Simulation summary

Q: What does r2SCAN+D3(BJ) give for NiPtS4 (P2/m)?
A: The cell volume V (6 atoms) is 102.6 Å³.

Task: estimate the DFT (PBEsol) result for As5Ga6P (Cm).
Answer: cell volume (Z = 2) 533.0 Å³

Task: estimate the r2SCAN meta-GGA result for Bi3O7Sn (C2221).
Answer: volume of the conventional unit cell (44 atoms) 644.2 Å³

Task: estimate the MACE-MPA-0 (machine-learned potential) result for Fe9NiPd2 (P4/mmm).
Answer: volume of the unit cell (Z = 1) 151.2 Å³

Q: What does DFT (PBEsol) give for GeSi (R-3m)?
A: The unit cell volume (hexagonal axes) is 257.4 Å³ and the number of formula units Z is 6.

Task: estimate the DFT-LDA result for AlC2SnTi4 (P-6m2).
Answer: volume of the unit cell 110.5 Å³ and number of formula units Z 1

Q: What does DFT (PBEsol) give for Co5Fe (Cmmm)?
A: The unit cell volume is 126.8 Å³ and the number of atoms in the cell is 12.

Task: estimate the r2SCAN meta-GGA result for AlAsN3Sb3 (Pm).
Answer: unit-cell volume (Z = 1) 152.3 Å³